Simulation summary

## Pt2Ni5Fe [No. 139]
r2SCAN+SOC results
spin magnetization: 0.89 T